| Formula | Symmetry | Theory | Result |
|---|---|---|---|
| fcc copper | - | RPBE | unit cell volume (4 atoms) 49.58 Å³ |
| Tl3CuTeSe | I213 | HSE06+D3 | unit cell volume 1563 Å³; number of formula units Z 8 |
| NaAgAl2Se4 | I-4, no. 82 | B1WC | unit cell volume (Z = 2) 398.5 Å³ |
| iridium oxide | Pa-3, no. 205 | TM | unit cell volume (12 atoms) 118.1 Å³; volume per atom 9.843 Å³ |